Calculated properties

Ca4Sb2Te in #122
functional: r²SCAN+rVV10 shifted to the HSE06 gap
refractive index at 589 nm (across c): 3.63
refractive index at 589 nm (along c): 3.70

ZnAl2B28 in #1
functional: r²SCAN shifted to the HSE06 gap
refractive index at 589 nm (at 37° from c): 3.30
refractive index at 589 nm (at 17° from a): 3.38
refractive index at 589 nm (at 22° from b): 3.42

BeZnSn2As4 in #121
functional: r²SCAN shifted to the HSE06 gap
refractive index at 589 nm (across c): 3.96
refractive index at 589 nm (along c): 4.22

Cs5HBr4 in #139
functional: r²SCAN+rVV10 shifted to the HSE06 gap
refractive index at 589 nm (across c): 1.66
refractive index at 589 nm (along c): 1.65

LiCa3OsO6 in #167
functional: r²SCAN shifted to the HSE06 gap
refractive index at 589 nm (across c): 2.22
refractive index at 589 nm (along c): 2.29

LaCu2O4 in C2/c
functional: r²SCAN shifted to the HSE06 gap
refractive index at 589 nm (at 16° from c): 2.98
refractive index at 589 nm (at 27° from a): 3.33
refractive index at 589 nm (along b): 4.18

AgAuS3 in #14
functional: r²SCAN shifted to the HSE06 gap
refractive index at 589 nm (at 22° from a): 2.68
refractive index at 589 nm (along b): 3.01
refractive index at 589 nm (at 19° from c): 3.01

K2PdPtO4 in #38
functional: r²SCAN shifted to the HSE06 gap
refractive index at 589 nm (along a): 1.90
refractive index at 589 nm (along b): 1.66
refractive index at 589 nm (along c): 2.17

SnPO4 in #12
functional: r²SCAN shifted to the HSE06 gap
refractive index at 589 nm (along b): 1.82
refractive index at 589 nm (at 16° from a): 1.83
refractive index at 589 nm (at 14° from c): 1.89

Bi2SnS4 in #166
functional: r²SCAN+rVV10 shifted to the HSE06 gap
refractive index at 589 nm (across c): 4.93
refractive index at 589 nm (along c): 4.16

NaRhSi2O6 in #15
functional: r²SCAN shifted to the HSE06 gap
refractive index at 589 nm (at 10° from c): 1.88
refractive index at 589 nm (along b): 1.89
refractive index at 589 nm (nearly perpendicular to the bc plane): 1.89

C24H16N2 in #8
functional: r²SCAN+rVV10 shifted to the HSE06 gap
refractive index at 589 nm (at 8° from c): 1.71
refractive index at 589 nm (along b): 2.17
refractive index at 589 nm (nearly perpendicular to the bc plane): 2.25